DFT results

At the DFT-HSE06 level, AuO [#15] shows a computed Eg^dir of 0.62 eV, a computed band gap in the presence of spin-orbit coupling of 0.09 eV and a computed direct band gap with SOC of 0.54 eV.